DFT results

[r²SCAN] AgZr2HfN (space group P4/mmm): states at Fermi level with spin-orbit coupling = 0.47 per eV per atom
[r²SCAN shifted to the HSE06 gap] NZP-type SrTi4P6O24: refractive index at long wavelengths = 1.82, electronic permittivity = 3.30, refractive index at 589 nm = 1.86, birefringence at long wavelengths = 0.011, birefringence at 589 nm = 0.010, Abbe number = 24